Simulation summary

1. Al8ScY3 in R3m, no. 160, (0001) surface plane, top layer 3 Al, then Y, Al, Y, 3 Al and Sc: r2SCAN meta-GGA electron work function 4.4 eV
2. Ta2AuAl in P4mm, (110) surface, 8.0 Å film: WC electron work function 4.2 eV
3. AlIn2Pd4Pt in Pbam, no. 55, (2 0 1) surface plane: r2SCAN+rVV10 electron work function 4.8 eV
4. Ge2Ru in C2/m, no. 12, (1 0 -1) surface plane: r2SCAN meta-GGA electron work function 4.6 eV
5. Hf3InSe6 in P-31m, no. 162, (0001) surface plane: r2SCAN+rVV10 electron work function 3.9 eV
6. Ti4O5 in I4/m, (310) surface: r2SCAN meta-GGA electron work function 2.1 eV
7. Zr2Ti2GeSi in P4mm, (101) surface, ending in Ti over GeSi, Ti and Zr: r2SCAN meta-GGA electron work function 3.5 eV
8. Al3CoCu2Hf2Zr in Amm2, no. 38, (0 1 0) surface plane, 16.7 Å thick film: HSE06 hybrid DFT electron work function 3.5 eV
9. CsS6TaTi2 in P-6c2, no. 188, (0001) surface plane: r2SCAN meta-GGA electron work function 1.5 eV
10. Pt2RhSc4Zn in R-3m, no. 166, (10-11) surface plane, top layer Zn, then Sc: r2SCAN meta-GGA electron work function 3.6 eV
11. BCaIr in C2/m, no. 12, (1 1 0) surface plane, 10.9 Å thick film: r2SCAN+SOC electron work function 3.7 eV
12. LaMgNi4 in F-43m, no. 216, (1 0 0) surface plane: r2SCAN meta-GGA electron work function 3.8 eV